{"formula": "monoclinic Mo2 O9 Sb1 Y1", "sg": "C2/c, no. 15", "xc": "HSE06", "theoretical minimum direct energy gap [eV]": 4.27, "theoretical SOC-corrected band gap [eV]": 4.22, "theoretical lowest direct bandgap including spin-orbit interaction [eV]": 4.27}
{"formula": "wurtzite-derived Mg2PN3", "xc": "r²SCAN+rVV10", "maximum acousto-optical figure of merit n⁶p²/(ρv³) for longitudinal sound waves [10⁻¹⁵ s³/kg]": 0.66, "maximum n⁷p²/(ρv) for Brillouin scattering [10⁻⁹ m² s/kg]": 10.0, "orientation-averaged dn/dp [10⁻³ per GPa]": -1.52, "highest photoelastic stress coefficient [per TPa]": 3.56}
{"formula": "orthorhombic Ga1 In4 P6 Sc1", "sg": "Pmm2, no. 25", "xc": "r2SCAN", "hole conductivity effective mass (directional harmonic mean) [mₑ]": 0.332}
{"formula": "tetragonal O1 S1 Zn2", "sg": "I-42d, no. 122", "xc": "r2SCAN", "G [GPa]": 38.9, "E-modulus [GPa]": 104, "Poisson's ratio (μ)": 0.34, "mass per unit volume [g/cm^3]": 4.88, "bulk modulus of elasticity [GPa]": 108, "elastic anisotropy (universal index)": 1.4}
{"formula": "Zr2NbRu3", "sg": "Cmmm", "xc": "r2SCAN", "maximum ρλ over the transport axes [×10⁻¹⁶ Ω m²]": 17.9}
{"formula": "orthorhombic Ag2 Fr2 Te4 Zr1", "sg": "C222, no. 21", "xc": "r²SCAN+rVV10", "formation energy [eV atom⁻¹]": -0.91}
{"formula": "WMo3Re4", "sg": "Pm", "xc": "r2SCAN", "net magnetic moment μ [μB/atom]": 0.00}
{"formula": "triclinic Se5 Si1 Y5", "sg": "P-1, no. 2", "case": "neutral interstitial Se (Se_i), vs. pure elements, 33 atoms/cell", "xc": "LDA", "remark": "doubtful: it includes the strain energy of another functional's geometry", "E_f [eV]": 0.18}
{"formula": "tetragonal Cl4 Cr1 In2", "sg": "I4/mmm, no. 139", "xc": "r²SCAN+U+rVV10", "density of states at the Fermi level [per eV per atom]": 0.10}
{"formula": "orthorhombic Ca2 Cu1 Sn3", "sg": "Pmm2, no. 25", "xc": "r2SCAN", "density of states at the Fermi level [per eV per atom]": 0.29}
{"formula": "monoclinic Ni1 Rh6 Zn1", "sg": "C2/m, no. 12", "xc": "r²SCAN with spin–orbit coupling", "total spin magnetisation (μ₀M_spin) [T]": 0.19}
{"formula": "amorphous Sr20Ti20O60", "case": "holes trapped by the film itself", "xc": "HSE06", "remark": "this method failed its lab check; a learned potential made the glass", "σ[ε(+2/+1)] over sites, level referenced to the VBM [eV]": 0.33, "σ[ε(+1/0)] over sites, level referenced to the VBM [eV]": 0.10, "σ[ε(+2/0)] over sites, level referenced to the VBM [eV]": 0.18}
{"formula": "WNb2C3", "sg": "Cm", "xc": "PET-MAD-S 1.6 (machine-learned potential)", "lowest Γ-point phonon frequency excluding acoustic modes (imaginary reported as negative) [cm-1]": 147.3}
{"formula": "cubic Al12 As1 I1 O24 Sr8", "sg": "P-43m, no. 215", "xc": "r2SCAN", "mass per unit volume [g/cm^3]": 3.23, "decomposition energy (negative if stable) [meV atom⁻¹]": 0, "cohesion energy [eV atom⁻¹]": 6.00}
{"formula": "tetragonal Fe1 Ge1 Ni2", "sg": "P4/mmm, no. 123", "xc": "r2SCAN", "CIE 1976 lightness": 85, "CIE a*": -1, "yellowness (b*)": 4, "C* (CIELAB color)": 4}
{"formula": "CuGaTeS", "sg": "Cc", "xc": "HSE06", "theoretical minimum direct energy gap [eV]": 1.65, "mass per unit volume [g/cm^3]": 5.30, "decomposition energy (negative if stable) [meV atom⁻¹]": 39}